| Crystal | Symmetry | Functional | Remark | Result |
|---|---|---|---|---|
| Cu2HfTe3 | C2/m, #12 | r2SCAN + spin-orbit coupling | The undoped crystal's own electrons and holes change the coefficient by 10 μV/K or more up to 10¹⁹ per cm³ at 300 K, up to 10¹⁹ at 600 K and up to 10²⁰ at 900 K, and the second set's often at heavier doping and lower temperature too. Those values, of which some even have their sign reversed, hang on the gap, and on giving electrons and holes the same relaxation time. r2SCAN usually makes a gap too narrow. HSE06 gives these bands a gap of 0.41 eV | thermoelectric power of the undoped crystal along its least conducting principal axis at room temperature 63 μV/K; thermoelectric power of the undoped crystal along its least conducting principal axis at 600 K 120 μV/K; thermoelectric power of the undoped crystal along its least conducting principal axis at 900 K 104 μV/K |
| Ag2GeTe3 | Cmc21, #36 | r2SCAN + spin-orbit coupling | The undoped crystal's own electrons and holes change the coefficient by 10 μV/K or more up to 10¹⁸ per cm³ at 300 K, up to 10¹⁹ at 600 K and up to 10²⁰ at 900 K, and the second set's often at heavier doping and lower temperature too. Those values, of which some even have their sign reversed, hang on the gap, and on giving electrons and holes the same relaxation time. r2SCAN usually makes a gap too narrow. HSE06 gives these bands a gap of 0.44 eV | undoped thermopower at room temperature with ∇T along a -265 μV/K; undoped thermopower at 600 K with ∇T along a -211 μV/K; undoped thermopower at 900 K with ∇T along a -153 μV/K; undoped b-axis Seebeck coefficient at room temperature -124 μV/K; undoped b-axis Seebeck coefficient at 600 K -37 μV/K; undoped b-axis Seebeck coefficient at 900 K 22 μV/K |
| WAlB | Cmcm | HSE06 + spin-orbit coupling | - | undoped Seebeck coefficient at room temperature -16 μV/K; undoped Seebeck coefficient at 600 K -24 μV/K; undoped Seebeck coefficient at 900 K -26 μV/K |
| BaNiC2 | Amm2, #38 | r2SCAN + spin-orbit coupling | The undoped crystal's own electrons and holes change the coefficient by 10 μV/K or more up to 10¹⁸ per cm³ at 300 K, up to 10²⁰ at 600 K and up to 10²⁰ at 900 K, and the second set's often at heavier doping and lower temperature too. Those values, of which some even have their sign reversed, hang on the gap, and on giving electrons and holes the same relaxation time. r2SCAN usually makes a gap too narrow. HSE06 gives these bands a gap of 0.77 eV | undoped Seebeck coefficient at room temperature -77 μV/K; undoped Seebeck coefficient at 600 K -81 μV/K; undoped Seebeck coefficient at 900 K -79 μV/K |